First-principles data

BaAuAl2 in R3m, No. 160 by r2SCAN => Ba-site Vzz -9.74 ×10²¹ V/m², η of the EFG at Ba 0.00, magnitude of the Ba quadrupole coupling constant 55.6 MHz, highest zero-field quadrupole resonance frequency of the Ba nuclei 27.8 MHz
Sr2ZnSbAs in Cmc21, No. 36 by r2SCAN and r2SCAN+rVV10 => refractive index for polarisation parallel to the a-axis 3.197, index of refraction for b-polarized light 2.882, refractive index for polarisation parallel to the c-axis 2.945
LaMgCo2Ge2 in P4mm, No. 99 by r2SCAN => net spin moment 0.33 Bohr magnetons per atom
Hf4GaPN2 in P-6m2, No. 187 by r2SCAN => unscreened plasma energy of the conduction electrons 3.41 eV, smallest eigenvalue of the unscreened plasma frequency tensor 2.83 eV, position of the lowest plasmon resonance 17.71 eV, fraction of incident sunlight absorbed by an opaque specimen 43 %, VLT (10 nm film) 23 %, hyperbolic spectral bandwidth Δ(ħω) 0.00 eV
Ca(O2)2 in I4/mcm, No. 140 by r2SCAN+U+rVV10 => cell volume per atom 12.1 Å3/atom
Pt3AgIn2 in P4/mmm, No. 123 by HSE06 => density of states N(E) averaged over approximately EF ± 0.2 eV 0.295 states/eV per atom
Ir5CoAl4 in P4/mmm, No. 123, (001)-plane biaxial strain: +1% by PBEsol => (001) out-of-plane strain -1.095 %
GeSiO4 in P3121, No. 152, vanadium substitutional on Ge by r2SCAN with HSE06 band edges => (+/0) defect level above the top of the valence band 3.44 eV, (+/0) defect level below the bottom of the conduction band 3.06 eV, (0/-) defect level above the top of the valence band 5.07 eV, (0/-) defect level below the bottom of the conduction band 1.43 eV
In3Ga2AsSb4 in R3m, No. 160, (0001)-plane biaxial strain: +0.5% by PBEsol => density of states N(E) averaged over approximately EF ± 0.2 eV 0.045 states/eV per atom, E(ε) − E(0) 0.427 meV atom⁻¹, direction-averaged in-plane stress σip (positive for tension) 0.479 GPa
RbAgThTe3 in Cmcm, No. 63 by r2SCAN+rVV10 => cell volume per atom 35.0 Å3/atom
CdV2O6 in C2/m by r2SCAN => average second-order on-site IFC of Cd atoms 130 N/m, average second-order on-site IFC of V atoms 676 N/m, average second-order on-site IFC of O atoms 253 N/m
Ag5SbS4 in Cc by r2SCAN+rVV10 => D_calc 6.37 g cm⁻³, E_compound − E_competing phases 5 meV atom⁻¹, crystal binding energy relative to isolated atoms 3.27 eV per atom; vs experimental value: Ag5SbS4 (stephanite, Cmc21): density = 6.275 g/cm³ (natural mineral, specific gravity)
Cu2GaAlSe2S2 in C2, No. 5, at 600 kelvin by r2SCAN => κL ∥ a (within one 100 nm grain) 1.6 W m⁻¹ K⁻¹, phonon thermal conductivity in the b direction inside one 100 nm grain 1.5 W m⁻¹ K⁻¹, intragrain lattice thermal conductivity along c for a grain size of 100 nm 1.7 W m⁻¹ K⁻¹
Cs5HBr4 in I4/m, No. 87 by optPBE-vdW => effective mass of electrons 0.64 m_0
NiAl2, (100)-cut slab, ~8 Å thick ({100} of the parent tetragonal lattice), outermost Al replaced by Ga by LDA (remark: doubtful) => density of states N(E) averaged over approximately EF ± 0.2 eV 0.368 states/eV per atom
NiAsSe in Pca21, No. 29 by r2SCAN => Ni 3d electron count per atom (filled states) 8.7, DOS-weighted average of E − EF over occupied Ni 3d states -2.59 eV, As 4s electron count per atom (filled states) 1.8, DOS-weighted average of E − EF over occupied As 4s states -11.21 eV, As 4p electron count per atom (filled states) 3.3, DOS-weighted average of E − EF over occupied As 4p states -4.08 eV
La4RhSn in C2/c by r2SCAN => Rh-site Vzz 13.5 ×10²¹ V/m², η of the EFG at Rh 0.72, Sn-site Vzz 4.34 ×10²¹ V/m², η of the EFG at Sn 0.40
LiInF4 in Pbcn, No. 60 by r2SCAN => effective mass of holes in the a direction 4.3 m_0, effective mass of holes in the c direction 16 m_0
C6H18Cl4P2Si in P21/c, at 1 GPa by HSE06+D3 => computed energy gap 5.65 eV
InGa2 in Fd-3m, No. 227 by PET-OMAD-S (machine-learned potential) => cell volume per atom 20.8 Å3/atom
LaAg4In8 in I4/mmm by r2SCAN => interband ε2 at 0.5 eV 105, interband ε2 at 0.75 eV 77, interband ε2 at 1 eV 69, interband ε2 at 1.25 eV 52, interband ε2 at 1.5 eV 41, interband ε2 at 2 eV 26
La5YAu4In2 in I4mm, No. 107, in the La5YAu4Ag2 lattice by PET-OMat-S (machine-learned potential) => lowest zone-centre optic mode frequency (negative when imaginary) 25.74 cm-1
dimorphite (As4S3) in Pnma, (430) surface by r2SCAN+rVV10 => E_surf 0.16 J m-2
Ba3Cu9Zn2 in Immm by r2SCAN => resistivity–mean free path product along the worst axis 41.8 ×10⁻¹⁶ Ω m²
D022 VPt3 in I4/mmm, (112) surface by r2SCAN => vacuum work function 5.16 eV
HfNb2C3 in P-3m1, No. 164 by r2SCAN => average second-order on-site IFC of Hf atoms 285 N/m, average second-order on-site IFC of Nb atoms 227 N/m, average second-order on-site IFC of C atoms 234 N/m
Ag3Te2Se in Immm, No. 71 by r2SCAN => interband ε2 at 3 eV 0.59, interband ε2 at 5 eV 7.2
ferroelectric orthorhombic HfO2, Sc_{Hf}–Sc_{Hf} center by HSE06 (remark: shallow levels aren't counted) => minimum stable charge -2 e
glassy Ba14.9Zr12.9La12.5O59.6 by r2SCAN (remark: a learned potential made the glass) => static relative permittivity 20.181
CuF2 in Pbca, No. 61 by r2SCAN+U => net spin moment 0.00 Bohr magnetons per atom
Ni2In2Sb in P-3m1, on the lattice of Au2In2Sb by MACE-MPA-0 (machine-learned potential) => lowest zone-centre optic mode frequency (negative when imaginary) 17.44 cm-1
LaMnIn5 in P4/mmm by r2SCAN (remark: metallic, and in good metals electrons carry most of the heat) => bulk-to-shear modulus ratio 1.75, longitudinal sound velocity 3.64 km s⁻¹, sound velocity vT (shear mode) 2.07 km s⁻¹, mean sound speed 2.30 km s⁻¹, Debye temperature 234 K, lower limit of lattice thermal conductivity 0.50 W m⁻¹ K⁻¹